DFT results

formula; symmetry; functional; result
NaGeP; P6₃mc; revTPSS; "cell volume V (6 atoms) 130.3 Å³; volume per atom 21.71 Å³"
AgCoF₆; P1̄; r²SCAN+U; "cell volume V 104.8 Å³; number of atoms in the cell 8; volume per atom 13.10 Å³"
CaMg₂P₂; P3̄m1; r²SCANh; cell volume V (5 atoms) 107.7 Å³
cubic GeSe; -; DFT (PBEsol); "cell volume V 172.2 Å³; number of atoms in the cell 8; volume per atom 21.52 Å³"
MoPt4; R-3m; MACE-MPA-0 (machine-learned potential); "cell volume V (hexagonal axes, 15 atoms) 234.1 Å³; volume per atom 15.61 Å³"
TiInB; P-6m2; DFT (r2SCAN); "cell volume V 180.7 Å³; number of formula units Z 4"
ThPt₂Ge₂; P4/nmm; DFT (r2SCAN); "cell volume V 190.6 Å³; number of atoms in the cell 10; volume per atom 19.06 Å³"
Ru₂NiAl₃; P3̄m1; hybrid DFT (HSE06); "cell volume V (6 atoms) 75.68 Å³; volume per atom 12.61 Å³"